Simulation summary

1. Sc5Ti4N7 (R-3m): r2SCAN cell volume (hexagonal axes) 565.0 Å³, number of formula units Z 3
2. Zr2Co2Sn (Cmmm): AM05 unit-cell volume 169.6 Å³, number of formula units Z 2
3. Sc2Ag3 (I4/mmm): PET-OMat-S (machine-learned potential) unit cell volume 196.0 Å³, number of atoms in the cell 10
4. AuOF (R-3): r2SCAN+D4 cell volume (hexagonal axes) 798.7 Å³, number of atoms in the cell 54
5. Cu3SbTe4 (P-43m): r2SCAN cell volume V 223.4 Å³, number of atoms in the cell 8
6. HfTaCr2C4 (R-3m): r2SCAN (remark: doubtful) cell volume (hexagonal axes, 24 atoms) 251.0 Å³
7. wurtzite InN: revPBE cell volume V 66.93 Å³, number of formula units Z 2
8. AgNi(O2)2 (P-1): r2SCAN+U cell volume V (12 atoms) 128.9 Å³